Simulation summary

Compound  System  Functional  Remark  Metastable (−/2−) level relative to the valence band maximum [eV]  Metastable (−/2−) level's depth below the conduction band minimum [eV]
m-HfO2  V_Hf–F_O center  HSE06 hybrid DFT  the host may rearrange around F_O–v_Hf(-1)  1.91  3.77